| Crystal | Space group | Functional | Result |
|---|---|---|---|
| CrTa2Si2C5 | P3m1, No. 156 | PET-OMat-S (machine-learned potential) | unit cell volume (Z = 2) 244.0 Å³ |
| Zr2Ti3Ir | R-3m | MS-PBEl | unit cell volume (hexagonal axes) 330.1 Å³; number of atoms in the cell 18 |
| FeTi3S6 | R-3, No. 148 | DFT (PBEsol) | unit cell volume (hexagonal axes) 464.2 Å³; number of atoms in the cell 30 |
| Pt2MgBaSi | I-4m2, No. 119 | PET-MAD-S 1.6 (machine-learned potential) | cell volume 210.3 Å³; number of atoms in the cell 10 |
| alpha-Ti | P63/mmc, No. 194 | SCAN | volume of the conventional unit cell 34.38 Å³; number of atoms in the cell 2 |
| LiSnAsTe | I212121 | r2SCAN+rVV10 | conventional cell volume 466.7 Å³; number of formula units Z 4 |
| cubic K2LiAlF6 | Fm-3m | r2SCAN meta-GGA | unit-cell volume (40 atoms) 477.6 Å³ |
| CuSr2Si | R3m, No. 160 | HISS | volume of the conventional unit cell (hexagonal axes) 389.7 Å³; number of atoms in the cell 12; volume per atom 32.48 Å³ |